Simulation summary

Co3 Mn3 Ni2 (#71) | PBEsol (remark: doubtful) | lattice constant c: 15.40 Å
WC-type MoC, -2% [1-100] uniaxial strain | r2SCAN | lattice constant c: 2.826 Å | density: 8.772 g/cm³ | mean distance to the nearest neighbour: 2.176 Å | shortest distance from C to its first shell of neighbours: 2.176 Å | longest distance from C to its first shell of neighbours: 2.192 Å | mean transverse strain: 0.436 % [experiment: unstrained MoC (WC type, P-6m2): density 8.774 g/cm³ (298 K, theoretical, from lattice constants); unstrained MoC (simple hexagonal, P-6m2): a = 2.9, c = 2.81 Å]